Calculated properties

## rhombohedral Ti₇Ga₄O₁₆ in R3̄m
r²SCAN results
remark: the magnetic order is undecided
magnetic moment: 0.00 μB per atom

## TbAl3(BO3)4 in R32
r²SCAN results
remark: 4f moments left out
magnetic moment: 0.00 μB per atom

## monoclinic Ga₇Co₂Mg₃ in C2/c
revTPSS results
magnetic moment: 0.00 μB per atom

## monoclinic Y₂CeNa₃O₆ in C2/m
r2SCAN+U results
magnetic moment: 0.08 μB per atom

## orthorhombic MgSnN₂ (magnesium tin nitride) in Pbam
HSE06 results
magnetic moment: 0.00 μB per atom

## monoclinic VCoY₂N₄ in C2
r²SCAN results
magnetic moment: 0.00 μB per atom

## Ba5SrIn6 in Immm
r²SCAN results
magnetic moment: 0.00 μB per atom

## cubic CoTi₂ in Fd3̄m
GGA-PBEsol results
magnetic moment: 0.00 μB per atom

## trigonal ordered Mg₀.₂Zn₀.₈Se in P3m1
r²SCAN results
magnetic moment: 0.00 μB per atom

## Na2Si2O5 in Pbcn
r²SCAN results
magnetic moment: 0.00 μB per atom

## hexagonal Fe₃Mo₄ in P6/mmm
r²SCAN results
magnetic moment: 0.00 μB per atom

## triclinic AlOsRu₂ScSi₃ in P1̄
r²SCAN results
magnetic moment: 0.00 μB per atom